Calculated properties

PBEsol+DMFT run on Co2V2Se3S3 in Pm, (1+1) SL finished: electronic heat capacity coefficient γ = 22.71 mJ/(mol K²)
PBEsol+DMFT run on HfCo3B in Pm-3m finished: electronic heat capacity coefficient γ = 2.340 mJ/(mol K²)